Calculated properties

Crystal & Space group & Functional & Remark & Result \\
\hline
LiCuS$_{2}$ & Pnnm, #58 & PET-OMAD-S+D3(BJ) (machine-learned potential) & - & unit cell volume (8 atoms) 116.1 Å³; volume per atom 14.51 Å³ \\
UNi2B2C & I4/mmm & r²SCAN & - & unit cell volume 129.1 Å³; number of atoms in the cell 12 \\
Fe2Pd8Sb & C2/m & PET-OMat-S (machine-learned potential) & - & unit cell volume 338.2 Å³; number of formula units Z 2; volume per atom 15.37 Å³ \\
NbTa$_{4}$Mo & P3m1, #156 & rMS-RPBEl & - & unit cell volume (6 atoms) 104.3 Å³ \\
MgZn$_{2}$NiO$_{4}$ & Cmmm, #65 & rigid-ion Morse (force field) & - & unit cell volume (16 atoms) 147.3 Å³ \\
Cs$_{2}$Sb & Pnma, #62 & AM05 & it relaxed far from the starting structure & unit cell volume (Z = 8) 1176 Å³ \\
La$_{2}$AsTe & Cmme, #67 & PET-MAD-S 1.6 (machine-learned potential) & - & unit cell volume 1020 Å³; number of atoms in the cell 32; volume per atom 31.87 Å³ \\
ordered In$_{0.5}$Ga$_{0.5}$P$_{0.5}$As$_{0.5}$ & Pmn2$_{1}$, #31 & LDA & - & unit cell volume (8 atoms) 187.0 Å³; volume per atom 23.38 Å³ \\
Ag16Ga16Te7SeS24 & C2 & r2SCANh & - & unit cell volume (128 atoms) 2986 Å³ \\
ordered Mg$_{0.5}$Zn$_{0.5}$S & P3m1, #156 & PBE & - & unit cell volume 86.54 Å³; number of atoms in the cell 4 \\
Pt$_{3}$Bi$_{2}$Se$_{2}$ & I2$_{1}$3, #199 & r²SCAN & - & unit cell volume 637.8 Å³; number of atoms in the cell 28; volume per atom 22.78 Å³ \\
Na2PbHgCl6 & R3 & r2SCAN+rVV10 & - & unit cell volume (hexagonal axes, 30 atoms) 788.4 Å³ \\
WAu3 & Fm-3m & EAM (force field) & - & unit cell volume 278.7 Å³; number of atoms in the cell 16 \\
WC-type MoP & - & PBEsol & - & unit cell volume 28.29 Å³; number of formula units Z 1; volume per atom 14.15 Å³ \\
Rb$_{2}$Li$_{4}$UO$_{6}$ & P-3m1, #164 & r2SCAN+D3(BJ)-ATM & - & unit cell volume 178.9 Å³; number of formula units Z 1 \\
Au$_{4}$InPbSb$_{2}$ & Fmmm, #69 & PBEsol & - & unit cell volume 737.6 Å³; number of formula units Z 4; volume per atom 23.05 Å³ \\
CsZnScS$_{3}$ & Cmcm, #63 & r²SCAN & - & unit cell volume (24 atoms) 605.0 Å³; volume per atom 25.21 Å³ \\
Sr$_{6}$Pb$_{2}$SO & Fm-3m, #225 & PBEsol & - & unit cell volume (40 atoms) 1225 Å³ \\
GaAl$_{2}$N$_{3}$ & Cmc2$_{1}$, #36 & r²SCAN & - & unit cell volume 257.3 Å³; number of atoms in the cell 24 \\
CoNiAl$_{5}$ & Cm, #8 & PBEsol & - & unit cell volume (14 atoms) 193.3 Å³; volume per atom 13.80 Å³ \\
AuHgH3 & Pm-3m & PET-MAD-S 1.6 (machine-learned potential) & - & unit cell volume 57.12 Å³; number of atoms in the cell 5 \\
ordered Ba$_{0.25}$Sr$_{0.75}$O & R-3, #148 & r²SCAN & - & unit cell volume (hexagonal axes, 168 atoms) 3054 Å³ \\
Li$_{2}$CaF$_{4}$ & I4/mmm, #139 & r²SCAN & - & unit cell volume 294.3 Å³; number of formula units Z 4 \\
LiZn$_{2}$GaO$_{4}$ & Cmcm, #63 & r²SCAN & - & unit cell volume 376.0 Å³; number of formula units Z 4; volume per atom 11.75 Å³ \\